First-principles data

When ZrBaAs2O8 in P-3 is calculated with r2SCAN meta-GGA, the volume of the unit cell is 188.1 Å³, the number of formula units Z is 1 and the volume per atom is 15.68 Å³. When Sn4Ni3 in C2/m is calculated with GGA-PBEsol, the volume of the unit cell (14 atoms) is 244.5 Å³. When ordered In0.75Ga0.25Sb in I-42m is calculated with r²SCAN+rVV10, the volume of the unit cell (16 atoms) is 528.0 Å³. When SnCdK2S4 in I-42m is calculated with r2SCAN meta-GGA, the volume of the unit cell is 411.7 Å³, the number of atoms in the cell is 16 and the volume per atom is 25.73 Å³. When WSrO3 in Pm-3m is calculated with BEEF-vdW, the volume of the unit cell is 65.47 Å³ and the number of atoms in the cell is 5. We ran GGA-PBEsol on ordered GaAs0.75Sb0.25 in Pmm2 and found that its volume of the unit cell (8 atoms) is 192.6 Å³. We ran WC on ilmenite-type MgSnO3 in R-3 and found that its volume of the unit cell (hexagonal axes, 30 atoms) is 349.4 Å³. We ran r2SCAN meta-GGA on C15 Cr2Hf and found that its volume of the unit cell is 376.8 Å³ and its number of formula units Z is 8.